Ge2HfPt4Y (P-6m2, No. 187)
functional: PET-OMat-S (machine-learned potential)
remark: without LO-TO splitting
highest phonon wavenumber at q = 0 (without LO–TO splitting): 191 cm-1

CaCdInCl5 (C2/c)
functional: r2SCAN+rVV10
heat of formation: -1.8 eV/atom

BiKLi6O6 (R-3m, No. 166)
functional: r²SCAN
potassium phonon band centre: 114 cm-1
lithium phonon band centre: 458 cm-1
bismuth phonon band centre: 156 cm-1
oxygen phonon band centre: 392 cm-1

Al4AuGa3Sr2 (P-4m2, No. 115)
functional: r²SCAN
average Bader volume per Sr atom: 19.1 Å3
average Bader volume per Au atom: 31.6 Å3
average Bader volume per Ga atom: 28.9 Å3
average Bader volume per Al atom: 13.5 Å3

CuInLa(10-10) surface (P-62m, No. 189), top layer La, then Cu
functional: r²SCAN
outward relaxation of surface La atoms relative to the slab center: -0.19 Å

CsF12Tl2V3 (R-3m, No. 166)
functional: r2SCAN+U shifted to the HSE06 gap
n∞: 1.60
electronic contribution to the dielectric constant: 2.55
refractive index at 589 nm: 1.62
birefringence Δn at long wavelengths: 0.045
optical birefringence at 589 nm: 0.044
Abbe coefficient: 41

LuO4Y (Cm, No. 8), n-type carriers
functional: r2SCAN + spin-orbit coupling
max. power factor/τ (T = 300 K): 26 ×10¹⁰ W/(m K² s)
max. power factor/τ (T = 600 K): 44 ×10¹⁰ W/(m K² s)
max. power factor/τ (T = 900 K): 51 ×10¹⁰ W/(m K² s)

FeB-type CuLa
functional: r²SCAN
CIE L*: 83
CIE 1976 a* coordinate: -3
CIE 1976 b* coordinate: 11
C*: 12